| formula | symmetry | theory | result |
|---|---|---|---|
| CeZr6Sn16TcO48 | P3 | r²SCAN | cell volume (Z = 1) 884.2 Å³; volume per atom 12.28 Å³ |
| PbGe4Se2Te3 | I4mm | PET-OMat-S (machine-learned potential) | volume of the conventional unit cell 571.1 Å³; number of formula units Z 2 |
| TiO2 | P6_222 | GGA-PBEsol | cell volume V (9 atoms) 177.8 Å³ |
| Zr2Rh3Ir3 | Pmmm | r²SCAN | unit-cell volume 122.6 Å³; number of formula units Z 1 |
| NiIn2 | I4/mcm | SevenNet-0 (machine-learned potential) | cell volume V 234.5 Å³; number of atoms in the cell 12; volume per atom 19.55 Å³ |
| Lu2ZrS4 | P2/m | r²SCAN | unit cell volume (7 atoms) 147.8 Å³ |
| LiC6H4O3N·H2O | P2_1/c | r²SCAN+D4 | volume of the unit cell (72 atoms) 675.4 Å³ |
| Mg2Sc3GaO8 | R-3m | r²SCAN | cell volume V (hexagonal axes) 487.3 Å³; number of formula units Z 3 |
| Ba2LaTaO6 | R-3 | MACE-MPA-0+D3(BJ) (machine-learned potential) | unit cell volume (hexagonal axes) 489.7 Å³; number of atoms in the cell 30 |
| ZrMoN2 | P4/mmm | GGA-PBEsol | volume of the unit cell 43.24 Å³; number of atoms in the cell 4 |
| zinc-blende CdS | - | DFT-LDA | cell volume 190.8 Å³; number of atoms in the cell 8 |
| Ru3Al5 | C2/m | r²SCAN | cell volume 220.6 Å³; number of formula units Z 2 |
| CsPbBr2Cl | P4/mmm | PET-OMAD-S (machine-learned potential) | conventional cell volume 193.8 Å³; number of atoms in the cell 5; volume per atom 38.76 Å³ |
| MgAg2 | Immm | GGA-PBEsol | volume of the unit cell (6 atoms) 103.4 Å³; volume per atom 17.24 Å³ |
| CsAg3S2 | C2/m | r²SCAN | unit-cell volume (Z = 4) 586.8 Å³ |
| TlBa2TaO6 | Fm-3m | HSE | cell volume V 594.4 Å³; number of atoms in the cell 40 |
| montroydite (HgO) | Pnma | rev-vdW-DF2 | volume of the unit cell (Z = 4) 135.6 Å³ |
| AgPbSF | Cmme | r²SCAN+rVV10 | volume of the unit cell (16 atoms) 310.6 Å³ |
| BaNb3O6 | R3m | GGA-PBEsol | volume of the unit cell (hexagonal axes) 364.6 Å³; number of atoms in the cell 30; volume per atom 12.15 Å³ |
| Ti2NbSiGe5 | C2 | HSE03 | volume of the conventional unit cell 278.7 Å³; number of formula units Z 2; volume per atom 15.48 Å³ |
| Nb3CN2 | Immm | GGA-PBEsol | unit cell volume (Z = 2) 128.3 Å³ |
| LaLuO2Te | P4/nmm | r²SCAN+rVV10 | unit cell volume 199.5 Å³; number of formula units Z 2 |
| Heusler Pd2TiSn | Fm-3m | r²SCAN | cell volume V 264.8 Å³; number of atoms in the cell 16 |
| NbSe | P-43m | r²SCAN | volume of the unit cell 153.3 Å³; number of atoms in the cell 8; volume per atom 19.16 Å³ |